Computed values

With r2SCAN+SOC, we obtain for Sc2N [#186] a density of states N(E) averaged over approximately EF ± 0.2 eV of 0.706 states/eV per atom.
With HSE06+BSE, we obtain for LaTeO3F [#2] (ε_[100] = +1%, uniaxial) (remark: doubtful) an Eb (lowest direct exciton) of 1.245 eV, a lowest optically allowed excitonic transition energy of 3.847 eV and a n_BSE(589 nm) of 1.904.
With r²SCAN, we obtain for Li4GeO4 [#63] a centre of the most intense infrared absorption band of 432 cm⁻¹, a band strength A of the most intense IR absorption of 680 km/mol, a total infrared absorption intensity of 4356 km/mol and a frequency of the highest polar LO mode of 843 cm⁻¹.
Calculations on BaSi6ON8 [#44] with r²SCAN yield a bulk modulus B of 180 GPa.
With r2SCAN+rVV10, we obtain for Cu2Ga2Te3Se [C2] (at 300 K) an ω at 50% κph accumulation of 34 cm⁻¹ and an ω at 90% κph accumulation of 75 cm⁻¹.
Calculations on ZrBaS3 [#194] with r2SCAN+rVV10 yield a volume of 25.3 Å³ per atom.
With r2SCAN+rVV10, we obtain for BiInSr2P [#11] a Sr 4d partial density of states at the Fermi level per eV per Sr atom of 0.28, an In 5s partial density of states at the Fermi level per eV per In atom of 0.14, an In 5p partial density of states at the Fermi level per eV per In atom of 0.51, a Bi 6s partial density of states at the Fermi level per eV per Bi atom of 0.016, a Bi 6p partial density of states at the Fermi level per eV per Bi atom of 0.47 and a P 3p partial density of states at the Fermi level per eV per P atom of 0.24.
Calculations on Co2PoO3Cl2 [#11] with r2SCAN+U+rVV10 yield a paramagnetic Curie temperature θp of -47 K.
Calculations on Cr(BF4)2 [C2/m] with r2SCAN+U+rVV10 yield a volume of 11.3 Å³ per atom.
With r2SCAN+U, we obtain for U3MgBa4O12 [#12] a shortest U–O bond length of 2.07 Å, a shortest Mg–O bond length of 2.20 Å and a shortest Ba–O bond length of 2.67 Å.
Calculations on GaAu4Ag2Ca [#166] with r²SCAN yield a Ca 3d partial density of states at the Fermi level per eV per Ca atom of 0.29, an Ag 4d partial density of states at the Fermi level per eV per Ag atom of 0.039, an Au 5d partial density of states at the Fermi level per eV per Au atom of 0.060, a Ga 4s partial density of states at the Fermi level per eV per Ga atom of 0.12 and a Ga 4p partial density of states at the Fermi level per eV per Ga atom of 0.32.
With HSEsol, we obtain for D019 WCo3 [P63/mmc] (-3% biaxial strain in the (0001) plane) (remark: doubtful; without LO-TO splitting) a top zone-centre optical mode of 381 cm⁻¹.